Computed values

Calculations on PbMgBr4 (space group P2/m) with r²SCAN+rVV10 shifted to the HSE06 gap yield a static index of refraction (electronic only) of 2.05, an ε_inf of 4.19, a RI at 589 nm of 2.12, a Δn (long-wavelength limit) of 0.136, a Δn at 589 nm of 0.156 and a Vd of 20.
Calculations on CsMnZr6I14 (space group Cmce) with r²SCAN+rVV10 yield a calculated minimum direct band gap with spin-orbit coupling of 1.15 eV.
Calculations on Sc3ZrCu2 (space group P4mm, no. 99) with r²SCAN yield an interstitial electron count per f.u. of 0.24.
Calculations on Cs4TlI5 (space group I4) with r²SCAN shifted to the HSE06 gap with spin–orbit coupling yield a photon energy at which the direct absorption coefficient reaches 1 μm⁻¹ of 3.82 eV, a calculated optical absorption onset relative to Eg of 0.00 eV, a photon energy at which the direct absorption coefficient reaches 10 μm⁻¹ of 3.84 eV, an α_direct at λ = 589 nm of 0.00 per μm and an ideal PCE at 0.5 μm absorber thickness (direct transitions only) of 0.2 %.
Calculations on Ca4SiN4 (space group P21/c, no. 14) with HSE06 yield a calculated bandgap of 2.46 eV.
With r²SCAN, we obtain for V_Fe⁰ in FeN (space group F-43m, no. 216) (iron chemical potential at its upper limit) a formation enthalpy of 4.12 eV.
Calculations on Ba3CrHf2O9 (space group C2/m, no. 12) with r²SCAN+U yield a maximum phonon frequency of 801 cm⁻¹, a maximum ωLO(Γ) of 798 cm⁻¹, a DOS-weighted average phonon frequency ωav of 298 cm⁻¹, a Debye temperature ΘD based on the mean phonon frequency ⟨ω⟩ of 572 K, a maximum phonon gap width Δω_max of 66 cm⁻¹ and a phonon zero-point energy EZP of 55.5 meV/atom.
With r²SCAN+rVV10 and r²SCAN, we obtain for ordered Hg0.5Zn0.5Se (space group Pna21, no. 33) (remark: signs depend on the cell's orientation) a piezoelectric strain tensor component d15 of 10.4 pC/N, a piezoelectric strain tensor component d24 of 9.7 pC/N, a piezoelectric strain tensor component d31 of 3.2 pC/N, a piezoelectric strain tensor component d32 of 3.4 pC/N and a piezoelectric strain tensor component d33 of -5.2 pC/N.
Calculations on MgLaCu2 (space group P63/mmc) with PBEsol yield a DOS within ~0.2 eV of EF of 0.801 states/eV per atom.
Calculations on AuCu3-type PuPd3 with r²SCAN yield an interband contribution to ε2 at 3 eV of 25 and an interband contribution to ε2 at 5 eV of 13.
Calculations on LiHfW3S8 (space group P63/mmc, no. 194) with r²SCAN yield a shear modulus of 36 GPa and an E of 87 GPa.
With r²SCANh, we obtain for TlCu16B15S32 (space group P-4, no. 81) a net spin moment of 0.00 μ_B/atom.
With r²SCAN, we obtain for Fe3CoSi4 (space group R3, no. 146) a magnetisation μ0M of 0.43 T and a spin polarization at the Fermi level of -71 %.
Calculations on ZrGeO4 (space group Cmmm) (at 6 GPa) with HSE06 yield a calculated bandgap of 3.24 eV.
With r²SCAN+U+rVV10, we obtain for AgMoCl6 (space group R-3, no. 148) a μ_Ag of -0.18 μ_B, a μ_Mo of 1.17 μ_B and a μ_Cl of -0.06 μ_B.
In the lab, NiTiO3 (R-3) shows an ordered moment of 2.2 μB (trigonal, for Ni, 4.2 K). With HSE06, we obtain for ilmenite NiTiO3 (space group R-3) (remark: not the ground state) a calculated widest gap in the density of states around EF of 3.931 eV, a calculated energy separation between the highest filled and lowest empty states of 3.931 eV and a highest spin magnetic moment among all atomic sites of 1.733 μ_B.
Calculations on Ni3MnS4 (space group P-43m, no. 215) with r²SCAN (remark: without LO-TO splitting) yield a top zone-centre optical mode of 412 cm⁻¹.
Calculations on AuAs2 (space group Pa-3, no. 205) with r²SCAN yield an absorption cross section per unit volume of a small sphere in water from 400 to 700 nm of 12 μm²/μm³ and an absorption cross section per unit volume of a small sphere in water from 700 to 1350 nm of 5.7 μm²/μm³.
Calculations on ordered Sn0.5Ge0.5Te (space group Pnma, no. 62) with r²SCAN+rVV10 yield a ΔE_hull of 109 meV/atom, a cohesive energy Ec of 3.20 eV atom⁻¹, a ρ of 5.51 g/cm3 and a SOC-corrected formation energy of -0.059 eV atom⁻¹.
Calculations on NaGaSn2F8 (space group P-1) with r²SCAN yield an electron effective mass in a direction tilted 4 degrees from the perpendicular to the ab plane of 0.41 m₀, an electron effective mass at 12° from the a axis of 2.7 m₀ and a me* at 8° from b of 4.0 m₀.
With r²SCAN, we obtain for ScW2Mo3 (space group P4/mmm) a formation energy from the elements of 0.08 eV atom⁻¹.
Calculations on amorphous B60Al40 oxide with r²SCAN+rVV10 (remark: a learned potential made the glass) yield a mass density of 2.398 g/cm3, an E of 65.014 GPa, an average coordination number of the cations of 3.650, an average bond length of 1.588 angstrom and a formation energy per atom of -2.772 eV atom⁻¹.
With r²SCAN, we obtain for a-Sn–Ga–Zn–O (16.1 at.% Sn, 14.6 at.% Ga, 7.7 at.% Zn and 61.7 at.% O) (remark: a learned potential made the glass) a static dielectric constant of 13.576.
Calculations on PtNi2Sn4 (space group R-3m, no. 166) with r²SCAN yield a formation energy from the elements of -0.31 eV atom⁻¹.